Computed values

PET-MAD-S 1.6 (machine-learned potential) gives TaTiPd2Cu2Al2 (P-4m2) a lowest ω_opt(Γ) (< 0 if imaginary) of 26.42 cm^-1.

SevenNet-0 (machine-learned potential) predicts that Ag3SO4F (P-43m) has a lowest ω_opt(Γ) (< 0 if imaginary) of 30.14 cm^-1.

MACE-MPA-0 (machine-learned potential) predicts that LaCoAl5 (P4/mmm) (under 1.5 GPa pressure) has a lowest ω_opt(Γ) (< 0 if imaginary) of 115.3 cm^-1.

LDA predicts that GeN (Pnnm) has a lowest ω_opt(Γ) (< 0 if imaginary) of 64.26 cm^-1.

r²SCAN gives monoclinic BaBiO3 (C2/m) a lowest ω_opt(Γ) (< 0 if imaginary) of 53.14 cm^-1.

r²SCAN predicts that Cs2KNaOI2 (Immm) ((001) biaxial strain, ε = -2.4%) has a lowest ω_opt(Γ) (< 0 if imaginary) of 24.68 cm^-1, an ε_∞ (isotropic average) of 3.043 and a directionally averaged long-wavelength refractive index of 1.744.

GGA-PBEsol predicts that Na2NiZnO4 (P2/m) (uniaxial strain ∥ [100]: -2.4%) has a lowest ω_opt(Γ) (< 0 if imaginary) of 149.5 cm^-1.

GGA-PBEsol gives Y3Co2Ga (P4/mmm) a lowest ω_opt(Γ) (< 0 if imaginary) of 65.84 cm^-1.

rVV10 predicts that HgGaBr4 (P-1) has a lowest ω_opt(Γ) (< 0 if imaginary) of 21.60 cm^-1.

PET-OMat-S+D3(BJ) (machine-learned potential) predicts that CuGa3P2Te2 (P-4m2) has a lowest ω_opt(Γ) (< 0 if imaginary) of 48.33 cm^-1.

PET-OMAD-S (machine-learned potential) gives ZrScRh10 (C2/m) (-2.25% uniaxial strain along [100], other dimensions held) a lowest ω_opt(Γ) (< 0 if imaginary) of 96.58 cm^-1.

GGA-PBEsol gives CsPbBr3 (Cmcm) (+2.4% biaxial strain in the (010) plane) a lowest ω_opt(Γ) (< 0 if imaginary) of 24.37 cm^-1, an ε_∞ (isotropic average) of 4.332 and a directionally averaged long-wavelength refractive index of 2.081.

r²SCAN gives MgHgCdS3 (Imm2) (cell parameters taken from MgHgZnS3) a lowest ω_opt(Γ) (< 0 if imaginary) of 11.02 cm^-1, an ε_∞ (isotropic average) of 5.551 and a directionally averaged long-wavelength refractive index of 2.356.

HSE predicts that SrYAl4 (F-43m) (biaxially strained by +1% in the (110) plane, cell otherwise fixed) has a lowest ω_opt(Γ) (< 0 if imaginary) of 137.7 cm^-1.

PET-MAD-S 1.6 (machine-learned potential) predicts that Sr2RuGa (R3m) ((0001) biaxial strain, ε = -1.5%) has a lowest ω_opt(Γ) (< 0 if imaginary) of 72.93 cm^-1.

GGA-PBEsol predicts that LaAlSe2 (P2_1) has a lowest ω_opt(Γ) (< 0 if imaginary) of 69.55 cm^-1.

r²SCAN gives Cr3Si (Pm-3n) ((111) biaxial strain, ε = -2%) a lowest ω_opt(Γ) (< 0 if imaginary) of 225.4 cm^-1.

HSE06+D3(BJ) predicts that N2S3O2 (C2/c) has a lowest ω_opt(Γ) (< 0 if imaginary) of 41.62 cm^-1.

HSE gives CaTaN2 (R-3m) a lowest ω_opt(Γ) (< 0 if imaginary) of 168.2 cm^-1.

rVV10 predicts that CdSbP (P3m1) has a lowest ω_opt(Γ) (< 0 if imaginary) of 78.50 cm^-1.

GGA-PBEsol predicts that ZnAl2O4 spinel (Fd-3m) has a lowest ω_opt(Γ) (< 0 if imaginary) of 187.5 cm^-1, an ε_∞ (isotropic average) of 3.484, a directionally averaged long-wavelength refractive index of 1.867 and a birefringence (n_e − n_o) of 0.000. In experiments on it, the refractive index is 1.805 (gahnite (spinel), at 589 nm, natural mineral).

r²SCAN gives Pt8Pd (I4/mmm) a lowest ω_opt(Γ) (< 0 if imaginary) of 99.30 cm^-1.

GGA-PBEsol predicts that Zn3RhGa2 (Immm) has a lowest ω_opt(Γ) (< 0 if imaginary) of 45.64 cm^-1.

GGA-PBEsol predicts that HfCuGa (Immm) has a lowest ω_opt(Γ) (< 0 if imaginary) of -65.60 cm^-1.

GGA-PBEsol gives NaICl2 (C2/c) (+2% biaxial strain in the (001) plane, other dimensions held) a lowest ω_opt(Γ) (< 0 if imaginary) of 26.85 cm^-1.

r²SCAN predicts that AlScGe2O7 (C2) has a lowest ω_opt(Γ) (< 0 if imaginary) of 46.84 cm^-1, an ε_∞ (isotropic average) of 3.476 and a directionally averaged long-wavelength refractive index of 1.864.

PET-MAD-S 1.6 (machine-learned potential) gives NaHf2N3 (P-3m1) (+1% biaxial strain in the (0001) plane) a lowest ω_opt(Γ) (< 0 if imaginary) of 66.66 cm^-1.

PET-OMat-S+D3(BJ) (machine-learned potential) predicts that Li6AsSb (P-6m2) has a lowest ω_opt(Γ) (< 0 if imaginary) of 68.44 cm^-1.

PET-OMat-S+D3(BJ) (machine-learned potential) predicts that Li2HfCl6 (R-3) (-3% uniaxial strain along [11-20]) has a lowest ω_opt(Γ) (< 0 if imaginary) of 88.33 cm^-1.

HSE gives chalcopyrite CuGaTe2 (uniaxial strain ∥ [110]: +3%) a lowest ω_opt(Γ) (< 0 if imaginary) of 57.35 cm^-1.

N12 predicts that Na4OCl2 (I4/mmm) has a lowest ω_opt(Γ) (< 0 if imaginary) of 51.28 cm^-1.

GGA-PBEsol gives BaO2 (Immm) a lowest ω_opt(Γ) (< 0 if imaginary) of 89.10 cm^-1.